DFT results

crystal; symmetry; case; method; result
CsErZnSe3; Cmcm; at 300 K; r2SCAN+rVV10; "median speed (heat carriers along the best direction) 1.3 km/s; median lifetime (heat carriers along the best direction) 10 ps"
RhSb₃S₈; R-3m; at a temperature of 300 K; r2SCAN+rVV10; "median speed (heat carriers along the worst direction) 1.4 km/s; median lifetime (heat carriers along the worst direction) 65 ps"
IrGe; Pnma; at a temperature of 300 K; r²SCAN; "median speed (heat carriers along the best direction) 1.9 km/s; median lifetime (heat carriers along the best direction) 8.2 ps"
Al₂EuS₄; Cccm; at a temperature of 300 K; r²SCAN; "median speed (heat carriers along the best direction) 3.0 km/s; median lifetime (heat carriers along the best direction) 4.6 ps"
Ca₄O₃F₂; C2/m; at a temperature of 300 K; r²SCAN; "median speed (heat carriers along the worst direction) 2.4 km/s; median lifetime (heat carriers along the worst direction) 6.6 ps"
SnGaBa₂P; P2₁/m; at a temperature of 600 K; r2SCAN+rVV10; "median speed (heat carriers along the worst direction) 1.1 km/s; median lifetime (heat carriers along the worst direction) 8.9 ps"
GeSiTe₃; P-31m; at a temperature of 600 K; r2SCAN+rVV10; "median speed (heat carriers along the worst direction) 1.2 km/s; median lifetime (heat carriers along the worst direction) 18 ps"
Cu₂SrO₃; Cmmm; at a temperature of 600 K; r²SCAN; "median speed (heat carriers along the worst direction) 2.0 km/s; median lifetime (heat carriers along the worst direction) 3.1 ps"